{"formula": "triclinic C10H12N2O2S", "sg": "P-1", "xc": "r2SCAN+rVV10 shifted to the HSE06 gap", "refractive index n for 589 nm light polarised at 37° to the c axis": 1.69, "index of refraction at 50° to the a-axis for a wavelength of 589 nm": 1.77, "refractive index at 589 nm in another direction 50° from the a axis": 1.87}
{"formula": "rhombohedral Rb2Eu(CO3)2", "sg": "R-3m", "xc": "r2SCAN", "energy above hull (E_hull) [meV per atom]": 4, "energy of cohesion [eV/atom]": 5.38, "D_calc [g/cm^3]": 4.24}
{"formula": "hexagonal TiMo3N4", "sg": "P-6m2", "xc": "r2SCAN", "D(E) averaged from about 0.2 eV below to about 0.2 eV above E_F [states/eV per atom]": 0.426}
{"formula": "monoclinic K2Sc(CO3)(PO4)", "sg": "P2_1/m", "xc": "r2SCAN + spin-orbit coupling", "valence-band spin-splitting energy [meV]": 0.00, "VB spin-splitting coefficient α [eV Å]": 0.00, "spin splitting of the conduction band [meV]": 0.00, "spin-splitting coefficient α for conduction electrons [eV Å]": 0.00}